First-principles data

Compound; Symmetry; Functional; Remark; Result
monoclinic In₂Tm₁₃; C2/m; r2SCAN; -; "crystal density 9.36 g cm⁻³; energy above the convex hull of competing phases 45 meV per atom; total DOS at the Fermi energy 0.95 per eV per atom"
tetragonal Pt₂Ru₂Ni; I4/mmm; r2SCAN; -; crystal density 15.8 g cm⁻³
monoclinic Au₃NiCa₄; Cm; r2SCAN; -; "crystal density 6.88 g cm⁻³; energy above the convex hull of competing phases 45 meV per atom; energy of cohesion 3.55 eV/atom; total DOS at the Fermi energy 0.43 per eV per atom"
Mo3Re4Al; Im-3m; PBEsol; -; "crystal density 14.94 g cm⁻³; energy above the convex hull of competing phases 126 meV per atom; total DOS at the Fermi energy 0.48 per eV per atom"
Sr3PbO4; Pm-3m; r2SCAN; -; "crystal density 6.41 g cm⁻³; energy above the convex hull of competing phases 26 meV per atom; energy of cohesion 4.95 eV/atom"
tetragonal Ni₃MgLa₂Sb₄; P4̄m2; r2SCAN; -; crystal density 7.42 g cm⁻³
amorphous Ti62Ba19Si12Bi7 oxide; -; r2SCAN+rVV10; a learned potential made the glass; volumetric mass density 4.48 g cm⁻³
orthorhombic Sn₂Al₂S₅; Pna2₁; r2SCAN; -; "crystal density 3.44 g cm⁻³; energy above the convex hull of competing phases -9 meV per atom; energy of cohesion 4.09 eV/atom"